Calculated properties

Task: estimate the r2SCAN+rVV10 result for C₇H₉NO in Pc, monoclinic.
Answer: bulk modulus 13 GPa

Task: estimate the r2SCAN+rVV10 result for La₂Th₃ in R3̄m, rhombohedral.
Answer: bulk modulus 39 GPa

Task: estimate the DFT-r2SCAN result for sodium molybdate in Fd3̄m, cubic (evaluated at temperature T = 300 K).
Answer: cubic forces at classical thermal displacements percent of harmonic 16, four phonon percent of heat carrying phonons scattering 13 and tunnelling percent of conductivity 12

Task: estimate the DFT-r2SCAN result for Ca₂NiPdZn in Imm2, orthorhombic.
Answer: field gradient Vzz (Ca) -2.24 ×10²¹ V/m², field gradient's asymmetry (Ca) 0.94, quadrupole coupling size (Ca) 2.21 MHz, highest NQR line (Ca) 0.428 MHz, field gradient Vzz (Ni) -4.49 ×10²¹ V/m² and field gradient's asymmetry (Ni) 0.61

Q: What does DFT-PBEsol give for Sc₆As₅Te in C2/m, monoclinic?
A: The formation energy is -1.41 eV per atom.

Q: What does DFT-r2SCAN give for MnFe₆B₂ in Immm, orthorhombic?
A: The resistivity times mean free path along worst axis is 23.8 ×10⁻¹⁶ Ω m² and the spin polarisation of current is 44 %.

Task: estimate the DFT-r2SCAN result for Pd₅Pt₂Cu in Immm, orthorhombic.
Answer: electrons per atom (filled shells, Pd 4d) 9.3, band centre from the Fermi level (filled shells, Pd 4d) -2.68 eV, electrons per atom (filled shells, Pt 5d) 8.9, band centre from the Fermi level (filled shells, Pt 5d) -3.19 eV, electrons per atom (filled shells, Cu 3d) 9.8 and band centre from the Fermi level (filled shells, Cu 3d) -1.74 eV

Task: estimate the DFT-r2SCAN result for ScW₃B₄ in Pmm2, orthorhombic.
Answer: states at the Fermi level 0.21 per eV per atom

Q: What does DFT-r2SCAN give for Ba₂SrAg₃O₆ in P4/mmm, tetragonal?
A: The magnetic moment is 0.00 μB per atom.

Task: estimate the MGGAC result for HfTi3N4Br4 in Pm.
Answer: electron effective mass 1.28 electron masses

Q: What does DFT-r2SCAN give for K₂Au in I4/mcm, tetragonal?
A: The absorption of a small sphere in water (400 to 700 nm) is 26 μm²/μm³ and the absorption of a small sphere in water (700 to 1350 nm) is 22 μm²/μm³.

Q: What does DFT-r2SCAN give for V7Ir in I4/mmm?
A: The interband ε2 (0.5 eV) is 112, the interband ε2 (0.75 eV) is 68, the interband ε2 (1 eV) is 45, the interband ε2 (1.25 eV) is 38, the interband ε2 (1.5 eV) is 35 and the interband ε2 (2 eV) is 30.

Task: estimate the r2SCAN+rVV10 result for CsNpCuPo3 in Cmcm.
Answer: sizes of spin moments (with spin-orbit coupling, Np) 3.48 μB

Task: estimate the PET-MAD-S 1.6 (machine-learned potential) result for Pd6AuAg in P4/mmm.
Answer: lowest optical phonon at the zone centre (negative if imaginary) 85.19 cm⁻¹

Task: estimate the DFT-r2SCAN result for Li₃YPu₂S₆ in C2/m, monoclinic.
Answer: formation energy -1.98 eV per atom

Q: What does DFT-r2SCAN give for Y(SeO₄)F in C2/m, monoclinic (evaluated at temperature T = 300 K)?
A: The cubic forces at classical thermal displacements percent of harmonic is 15.